TiO2(101) (I41/amd) deposited on trigonal HfS2(0001)
functional: r²SCAN+rVV10
work of separation: 0.27 J/m²
shortest distance across: 2.83 Å
interface dipole: 0.05 eV